First-principles data

r2SCAN+rVV10 with HSE06 band edges run on rhombohedral CsICl2 (01-12) with an orthorhombic CuTe (001) overlayer (remark: this method failed a lab check: a barrier's change between two metals on one substrate) finished: Schottky barrier height for electrons = 1.18 eV, Schottky barrier height for holes = 2.03 eV
r2SCAN+rVV10 with HSE06 band edges run on monolayer PdSe2 on RuO2(110) (remark: this method failed a lab check: a barrier's change between two contacts, against spectra) finished: Schottky barrier height for electrons = 1.26 eV, Schottky barrier height for holes = 0.981 eV